Calculated properties

Q: What does r2SCAN+rVV10 with HSE06 band edges give for an arsenic-on-indium antisite defect in CuPt-ordered In2AsP (space group R3m) (site 3a at 0 0 0) (remark: further charges may be stable)?
A: The transition level above valence band (+2/+1) is 0.45 eV, the transition level below conduction band (+2/+1) is 0.38 eV, the transition level above valence band (+1/0) is 0.77 eV and the transition level below conduction band (+1/0) is 0.06 eV.

Q: What does DFT-PBEsol give for PdPtCu4Zn6 (space group I4/mmm)?
A: The lowest optical phonon at the zone centre (negative if imaginary) is 39.98 cm⁻¹.